Q: What does r2SCAN give for Mn2InCr3Se8 (#166)?
A: The ∂Eg/∂p is -31.1 meV/GPa, the calculated derivative of the band gap with respect to ln V is 2.19 eV, the calculated logarithmic volume derivative of the minimum direct bandgap is -1.19 eV, the log-log slope of magnetic moment versus volume is 0.28 and the hydrostatic bulk modulus is 70.2 GPa.

Task: estimate the r²SCAN+rVV10 result for P-3m1 TiTe2(0001) on I-42d CuAlS2(101).
Answer: shortest interatomic distance across the interface 2.61 Å and dipole potential step across the interface -0.351 eV

Task: estimate the r2SCAN result for MgScAlS4 (#74).
Answer: C44 50.0 GPa, C55 50.7 GPa and C66 31.7 GPa

Task: estimate the r2SCAN result for La2MgAl3 (#166).
Answer: unscreened Drude ħω_p 3.89 eV, smallest principal Drude plasma energy ħω_p 3.21 eV, energy of the lowest-lying plasmon 12.51 eV, plasmonic figure of merit −ε′/ε″ at 633 nm 0.08, total solar absorptance of an opaque surface 35 % and visible light transmission (VLT) through a 10 nm film 17 %

Q: What does r²SCAN+rVV10 give for Bi2S3(100) [Pnma] with a RbIO3(11-20) [R3m] overlayer?
A: The work per unit area to separate the interface into two free surfaces is 0.28 J/m2, the shortest interatomic distance across the interface is 2.55 Å and the dipole potential step across the interface is -0.28 eV.

Q: What does r2SCAN give for Li3LaBi2S6 (#12)?
A: The ΔE(VB1–VB2) is 0.65 eV.

Q: What does r²SCAN+U and HSE06 give for Sr2PbO4-type Mn2GeO4?
A: The static dielectric constant is 14.9.

Task: estimate the r2SCAN result for Ag2Au (#63).
Answer: plasma frequency 7.93 eV, RMS Fermi velocity 12.7 ×10⁵ m/s, λ × ρ0 10.2 ×10⁻¹⁶ Ω m², minimum plasma energy ħω_p 7.87 eV, max. plasma freq. 8.03 eV and ρλ product along the best axis 10.0 ×10⁻¹⁶ Ω m²

Q: What does SCAN give for L12 LuPt3?
A: The magnetic moment is 0.00 μB/atom.

Task: estimate the r²SCAN+D3(BJ)-ATM result for Sr5Cd (#123).
Answer: volume 47.4 A^3/atom

Task: estimate the r²SCAN+rVV10 result for MgGaBi (#62).
Answer: total DOS at the Fermi energy calculated with SOC 0.16 per eV per atom

Task: estimate the r2SCAN result for a substitutionally disordered alloy of AgIn0.1Al0.9O2 (#166).
Answer: enthalpy of formation -2.07 eV per atom